According to r2SCAN with hybrid band edges, the a-Sc0.6Mg0.4O1.3–4H-SiC interface (remark: a learned potential made the glass; this method failed a lab check: barrier for electrons) has an electron injection barrier of 0.695 eV.
According to r2SCAN with HSE06 band edges, α-Ga2O3(0001) covered by magnesium diboride (remark: this method failed its lab check) has an n-SBH of -0.25 eV and a p-SBH of 4.88 eV.
At the r2SCAN+rVV10 with HSE06 band edges level, L12 VIr3(100) on cubic cadmium sulfide (100) (remark: this method failed a lab check: a barrier's change between two metals on one substrate) shows an n-SBH of 0.74 eV and a p-SBH of 1.37 eV.
At the r2SCAN+rVV10 with HSE06 band edges level, C15 PrMg2(100) on tetragonal InPS4(100) (remark: this method failed a lab check: a barrier's change between two metals on one substrate; 4f levels left out) shows an n-SBH of 1.14 eV and a p-SBH of 2.32 eV.
According to r2SCAN with HSE06 band edges, 6H-SiC(0001) covered by RuSb (remark: this method failed its lab check) has an n-SBH of 0.64 eV and a p-SBH of 2.26 eV.
At the r2SCAN with HSE06 band edges level, c-BN(001) covered by Re2P (remark: this method failed its lab check) shows an n-SBH of 2.85 eV and a p-SBH of 2.93 eV.
At the r2SCAN with HSE06 band edges level, indium phosphide (001) covered by copper (remark: this method failed a lab check: a barrier's change between two contacts on one III–V crystal; this method failed a lab check: a barrier's change between two nitrides or other such compounds on Si or Ge) shows an n-SBH of 0.32 eV and a p-SBH of 1.01 eV. In experiments on Cu on InP, the Schottky barrier for electrons is 0.44 eV (300 K, n-type) and the Schottky barrier for holes is 0.85 eV ((110) face, 300 K, p-type, chemically etched surface, I-V).
At the r2SCAN+rVV10 with HSE06 band edges level, tetragonal iron platinum (100) on tetragonal HgCdTe2(100) [zincblende (110)] (remark: this method failed a lab check: a barrier's change between two metals on one substrate) shows an n-SBH of -0.32 eV and a p-SBH of 0.76 eV.
According to r2SCAN+rVV10 with HSE06 band edges, monolayer SnS on Ru(0001) (remark: the sheet didn't stay whole; this method failed a lab check: a barrier's change between two contacts, against spectra) has an n-SBH of 0.88 eV and a p-SBH of 1.258 eV.
At the r2SCAN+rVV10 with HSE06 band edges level, potassium chloride (001) (rock salt structure) covered by Pt3Sn(111) shows an n-SBH of 3.42 eV.
At the r2SCAN+rVV10 with HSE06 band edges level, Pm-3m LaPb3(111) on Fd-3m Ge(111) (remark: this method failed a lab check: a barrier's change between two metals on one substrate) shows an n-SBH of 0.54 eV and a p-SBH of 0.13 eV.
At the r2SCAN+rVV10 with HSE06 band edges level, magnesium fluoride (110) (rutile structure) covered by silver(001) shows an n-SBH of 2.63 eV.
At the r2SCAN with HSE06 band edges level, cadmium telluride (110) covered by nickel (remark: this method failed a lab check: a barrier's change between two contacts on one III–V crystal; this method failed a lab check: a barrier's change between two nitrides or other such compounds on Si or Ge) shows an n-SBH of 0.06 eV and a p-SBH of 1.18 eV. Measurements on Ni on CdTe find a Schottky barrier for electrons of 0.83 eV (300 K, n-type; average where reported values spread) and a Schottky barrier for holes of 0.65 eV (p-type, Br2-methanol-etched surface).
At the r2SCAN with HSE06 band edges level, silicon(111) covered by Pd5B2 (remark: this method failed its lab check) shows an n-SBH of 0.64 eV and a p-SBH of 0.47 eV.
At the r2SCAN+rVV10 with HSE06 band edges level, Cmcm CaTi2O4(001) on Fm-3m MgO(100) (remark: this method failed a lab check: a barrier's change between two metals on one substrate) shows an n-SBH of 2.24 eV and a p-SBH of 4.46 eV.
According to r2SCAN with HSE06 band edges, silicon(001) covered by C49-TiSi2, with segregated Sb (remark: this method failed its lab check) has an n-SBH of 0.68 eV and a p-SBH of 0.44 eV.